r2SCAN+SOC gives Mg2Hg3S4Se [R3m] a volume of the unit cell (hexagonal axes) of 754.4 Å³ and a number of atoms in the cell of 30.
r2SCAN predicts that LaScZn8Ga4 [C2/m] has a volume of the unit cell of 478.6 Å³ and a number of formula units Z of 2.
r2SCAN+rVV10 predicts that MoSTe [R3m] has a volume of the unit cell (hexagonal axes, 9 atoms) of 192.0 Å³.
HSE06 gives Ag8Ga7RhO16 [R-3m] a volume of the unit cell (hexagonal axes) of 1163 Å³ and a number of atoms in the cell of 96.
MS2 gives rock-salt calcium monotelluride a volume of the unit cell of 259.0 Å³, a number of atoms in the cell of 8 and a volume per atom of 32.38 Å³.
PBEsol predicts that Bi2RuTiO6 [R-3m] has a volume of the unit cell (hexagonal axes) of 372.3 Å³ and a number of formula units Z of 3.
WC predicts that LiZrRhSn [F-43m] has a volume of the unit cell (Z = 4) of 265.8 Å³.
r2SCAN+rVV10 gives SrNbVO6 [P2_1/c] a volume of the unit cell (36 atoms) of 491.0 Å³ and a volume per atom of 13.64 Å³.
r2SCAN predicts that CSi11 [P3m1] has a volume of the unit cell of 221.7 Å³ and a number of atoms in the cell of 12.
PBEsol predicts that In2BiBr [Imm2] has a volume of the unit cell of 240.4 Å³ and a number of atoms in the cell of 8.
PBE predicts that ordered LaZn0.5Hg0.5 [Fm-3m] has a volume of the unit cell (16 atoms) of 456.7 Å³ and a volume per atom of 28.54 Å³.
PBEsol+D3 predicts that CdI2-type silicon(IV) sulfide [P-3m1] has a volume of the unit cell of 52.38 Å³ and a number of atoms in the cell of 3.